[HISS] ordered InP0.5As0.5(100) in #31, 10.6 Å thick film: surface electron affinity χ = 3.88 eV
[r²SCAN+rVV10] BiSiTe3(0001) in #162, top layer 3 Te, then Si, from the bulk band edges: surface electron affinity χ = 4.09 eV
[MGGAC] TiSe2, thin film exposing the (001) face, ~8 Å thick: electron affinity χ = 5.72 eV
[HSE] ordered Mg0.25Hg0.75Se(110) in #215, top layer Hg2Se2, then MgHgSe2, from the bulk band edges: surface electron affinity χ = 5.37 eV